First-principles data

We ran r²SCAN with the gap of G₀W₀@r²SCAN, with independent particles on LaAgSe2 (space group P21/c) (gap: G0W0, wavelength: 248, period: 100, width: 30, height: 150) and found that its real part of the film's complex refractive index at 248 nm is 2.61 and its film extinction coefficient at 248 nm is 1.70.